Simulation summary

r2SCAN meta-GGA predicts that CuMn5O8 [I-4m2, no. 119] has a net moment of 20.01 μB per formula unit.

r2SCAN meta-GGA gives SnSb4As3 [Pm, no. 6] a net moment of 0.00 μB per formula unit.

r2SCAN+rVV10 gives Tl2WO4 [P212121] a net moment of 0.00 μB per formula unit.

r2SCAN meta-GGA gives RbGa2TiSbO8 [P4_2/m, no. 84] a net moment of 0.00 μB per formula unit.

DFT-LDA predicts that MnTe4 [P4/mcc] (remark: not the ground state) has a net moment of 3.01 μB per formula unit.

r2SCAN+D4 gives Ge2Sb2Se5 [P-3m1, no. 164] a net moment of 0.00 μB per formula unit.

r2SCAN meta-GGA gives Cu2WTe4 [I-43m] a net moment of 0.00 μB per formula unit.

r2SCAN+U predicts that NaMnZr2F11 [C2/m, no. 12] (remark: the magnetic order is undecided) has a net moment of 0.00 μB per formula unit.

DFT (PBEsol) predicts that Co3Pt2Cu [C2/m, no. 12] (remark: another spin order may be lower) has a net moment of 5.71 μB per formula unit.

HSEsol predicts that BeMn3Se4 [Cm, no. 8] has a net moment of 0.00 μB per formula unit.

r2SCAN meta-GGA predicts that NaB5C [P4mm, no. 99] has a net moment of 0.00 μB per formula unit.

r2SCAN meta-GGA gives CsP5 [Imm2, no. 44] a net moment of 0.00 μB per formula unit.

r2SCAN meta-GGA predicts that Mn2FeCo4Ni5 [Pmm2, no. 25] (remark: another spin order may be lower) has a net moment of 19.91 μB per formula unit.

r2SCAN+rVV10 gives CaHgSn [P6_3mc, no. 186] a net moment of 0.00 μB per formula unit.

r2SCAN meta-GGA gives Fe4O5 [I4/m] (remark: other calculations of this phase find no net moment) a net moment of 18.0 μB per formula unit.

r2SCAN meta-GGA gives KHgTaTe4 [I222, no. 23] a net moment of 0.00 μB per formula unit.

r2SCAN meta-GGA predicts that Mn4BSb2 [I4/mcm, no. 140] has a net moment of 12.71 μB per formula unit.

r2SCAN+rVV10 predicts that GaAl4Sb5 [R3m, no. 160] has a net moment of 0.00 μB per formula unit.

r2SCAN+SOC predicts that Fe2Pd3Au [P4/mmm] has a net moment of 7.32 μB per formula unit.

DFT (PBEsol) gives FeB [Pnma, no. 62] a net moment of 1.11 μB per formula unit.

r2SCAN meta-GGA gives Mg6Cd2SeS7 [P3m1, no. 156] a net moment of 0.00 μB per formula unit.

DFT (PBEsol) predicts that LiFeI4 [I-4, no. 82] (remark: not the ground state) has a net moment of 5.00 μB per formula unit.

r2SCAN meta-GGA predicts that AuInMn3O8 [Cm, no. 8] (remark: another spin order may be lower) has a net moment of 9.00 μB per formula unit.

PBE+U predicts that Gd2B4O9 [P-1] (remark: other calculations of this phase find no net moment) has a net moment of 14.00 μB per formula unit.